Q: What does LDA give for a sheet of C (space group Fmmm) (4 layers)?
A: The energy of cleavage is 0.13 J m⁻².

Q: What does PBE+D3(BJ) give for a 2D sheet of PbSn₃O₄ (space group Amm2) (2-layer slab)?
A: The energy of cleavage is 0.60 J m⁻².

Q: What does LDA give for a 2D sheet of ordered In₀.₅Ga₀.₅O (space group R3m) (4-layer slab)?
A: The energy of cleavage is 0.36 J m⁻².

Q: What does optB88-vdW give for a 2D sheet of WReSe₄ (space group Cm) (3-layer slab)?
A: The energy of cleavage is 0.42 J m⁻².

Q: What does PBE+D3(BJ) give for a 2D sheet of BaSnF₄ (space group P4/nmm) (2-layer slab)?
A: The energy of cleavage is 0.27 J m⁻².

Q: What does PBE+D3(BJ) give for a sheet of InSbSTe2 (space group R3m) (2 layers)?
A: The energy of cleavage is 0.38 J m⁻².

Q: What does PBE+D3(BJ) give for a 2D sheet of Ga₆TeSe₃S₂ (space group Cm) (3-layer slab)?
A: The energy of cleavage is 0.31 J m⁻².

Q: What does rev-vdW-DF2 give for a 2D sheet of CrPCl (space group P3m1) (2-layer slab)?
A: The energy of cleavage is 0.42 J m⁻².

Q: What does PET-MAD-S 1.6+D3(BJ) (machine-learned potential) give for a sheet of AgBiAsCl (space group R3m) (2 layers)?
A: The energy of cleavage is 0.78 J m⁻².

Task: estimate the PBE+D3(BJ) result for a 2D sheet of alpha-HgI₂ (space group P4₂/nmc) (5-layer slab).
Answer: energy of cleavage 0.24 J m⁻²

Task: estimate the MACE-MPA-0+D3(BJ) (machine-learned potential) result for a 2D sheet of tetradymite-type Sb₂SeTe₂ (2-layer slab).
Answer: energy of cleavage 0.44 J m⁻²

Q: What does r2SCAN+rVV10 give for a 2D sheet of BN (space group P-6m2) (3-layer slab)?
A: The energy of cleavage is 0.40 J m⁻².

Q: What does PBE+D3(BJ) give for a 2D sheet of CdI2-type HfS₂ (5-layer slab)?
A: The energy of cleavage is 0.43 J m⁻².

Task: estimate the LDA result for a 2D sheet of PtS₂ (space group P-3m1) (1-layer slab).
Answer: energy of cleavage 0.34 J m⁻²

Q: What does MACE-MPA-0+D3(BJ) (machine-learned potential) give for a sheet of WMoTe4 (space group Cm) (2 layers)?
A: The energy of cleavage is 0.55 J m⁻².

Task: estimate the MACE-MPA-0+D3(BJ) (machine-learned potential) result for a 2D sheet of tetradymite-type Bi₂SeTe₂ (2-layer slab).
Answer: energy of cleavage 0.44 J m⁻²

Task: estimate the PBE+D3(BJ) result for a 2D sheet of InTeI (space group P2₁/c) (1-layer slab).
Answer: energy of cleavage 0.27 J m⁻²

Task: estimate the LDA result for a 2D sheet of CuSnO₂ (space group P4mm) (3-layer slab) (remark: doubtful).
Answer: energy of cleavage 0.46 J m⁻²

Task: estimate the PET-OMat-S+D3(BJ) (machine-learned potential) result for a 2D sheet of HfSSe (space group P3m1) (1-layer slab).
Answer: energy of cleavage 0.40 J m⁻²

Task: estimate the PBE+D3(BJ) result for a sheet of ScSbSe2Te (space group R3m) (1 layer).
Answer: energy of cleavage 0.49 J m⁻²

Q: What does r2SCAN+rVV10 give for a sheet of β-PbO (space group Pbcm) (3 layers)?
A: The energy of cleavage is 0.38 J m⁻².

Task: estimate the PET-OMAD-S+D3(BJ) (machine-learned potential) result for a 2D sheet of TiSnF₈ (space group Cmmm) (1-layer slab).
Answer: energy of cleavage 0.31 J m⁻²

Task: estimate the PBE+D3(BJ) result for a 2D sheet of MoReS₄ (space group Cm) (2-layer slab).
Answer: energy of cleavage 0.59 J m⁻²

Q: What does PET-OMAD-S+D3(BJ) (machine-learned potential) give for a 2D sheet of In₂Ga₂SSe₃ (space group Cm) (2-layer slab)?
A: The energy of cleavage is 0.49 J m⁻².

Q: What does LDA give for a 2D sheet of Bi₃Se₄ (space group R-3m) (1-layer slab) (remark: doubtful)?
A: The energy of cleavage is 0.38 J m⁻².

Q: What does r2SCAN+D3(BJ) give for a 2D sheet of CdCl₂ (space group R-3m) (3-layer slab)?
A: The energy of cleavage is 0.20 J m⁻².

Q: What does r2SCAN+D3(BJ) give for a sheet of HfZrS4 (space group C2/m) (1 layer)?
A: The energy of cleavage is 0.33 J m⁻².

Q: What does MACE-MPA-0+D3(BJ) (machine-learned potential) give for a 2D sheet of Y₂Bi₂Se₃Te₃ (space group Cm) (2-layer slab)?
A: The energy of cleavage is 0.46 J m⁻².

Task: estimate the PBEsol+D3 result for a 2D sheet of In₆Se₃Te₂S (space group Cm) (2-layer slab) (remark: doubtful: it includes the strain energy of another functional's geometry).
Answer: energy of cleavage 0.33 J m⁻²

Task: estimate the LDA result for a 2D sheet of TaSTe (space group R3m) (2-layer slab).
Answer: energy of cleavage 0.28 J m⁻²

Q: What does SevenNet-l3i5+D3(BJ) (machine-learned potential) give for a 2D sheet of As₂Se₃ (space group C2/m) (1-layer slab)?
A: The energy of cleavage is 0.43 J m⁻².

Q: What does r2SCAN+D3(BJ) give for a 2D sheet of ordered W₀.₅Mo₀.₅O₂ (space group Cm) (5-layer slab)?
A: The energy of cleavage is 0.46 J m⁻².